WCr6Si [Pm-3, no. 200] was studied in SevenNet-0 (machine-learned potential), where its lowest zone-centre optic mode frequency (negative when imaginary) equals 105.6 cm-1.
TiZr2Mg [P4/mmm, no. 123] was studied in HSE06, where its lowest zone-centre optic mode frequency (negative when imaginary) equals 116.1 cm-1.